DFT results

According to r2SCAN+SOC, BaSr<sub>2</sub>Bi<sub>2</sub> in P-3m1 (remark: The undoped crystal's own electrons and holes change the coefficient by 10 μV/K or more up to 10¹⁸ per cm³ at 900 K, and the second set's often at heavier doping and lower temperature too. Those values hang on the gap, and on giving electrons and holes the same relaxation time. r2SCAN usually makes a gap too narrow. HSE06 gives these bands a gap of 1.01 eV) has a undoped Seebeck coefficient with scattering by density of states (900 K) of -197 μV/K.
According to HSE06+SOC, half-Heusler LuNiSb in F-43m has a undoped Seebeck coefficient with scattering by density of states (300 K) of 477 μV/K, a undoped Seebeck coefficient with scattering by density of states (600 K) of 247 μV/K and a undoped Seebeck coefficient with scattering by density of states (900 K) of 172 μV/K.
According to r2SCAN+SOC, beta-silver metavanadate in Cm (remark: The holes are so heavy that they may hop rather than move in bands, which the calculation assumes) has a undoped Seebeck coefficient with scattering by density of states (900 K) of -366 μV/K.